First-principles data

compound	symmetry	functional	result
orthorhombic Hf2ZrCoIr2Al3	Amm2	r2SCAN	Zr quadrupolar coupling constant C_Q (absolute value) 24.4 MHz; highest ν_NQR(Zr) 7.30 MHz; V_zz(Co) 11.3 ×10²¹ V/m²; asymmetry parameter of the electric field gradient at Co 0.06; Co quadrupolar coupling constant C_Q (absolute value) 114 MHz; highest ν_NQR(Co) 24.5 MHz
cubic Mg3TiCo2	Fd-3m	r2SCAN	titanium 3d occupation number per atom 3.2; occupied Ti 3d band centre relative to E_F -1.72 eV; cobalt 3d occupation number per atom 8.0; occupied Co 3d band centre relative to E_F -1.79 eV
tetragonal Pt12In3Ge	P4/mmm	r2SCAN	bare Drude plasma energy 3.52 eV; smallest principal value of unscreened ħω_p 3.11 eV; lowest plasmon frequency 22.84 eV; percentage of solar radiation absorbed by an opaque slab 40 %; daylight transmission at 10 nm thickness 11 %; hyperbolic spectral bandwidth Δ(ħω) 0.00 eV
SrRhSi2	R-3m	r2SCAN	mean Bader charge on strontium atoms 1.35 e; mean Bader charge on rhodium atoms -1.36 e; mean Bader charge on silicon atoms 0.00 e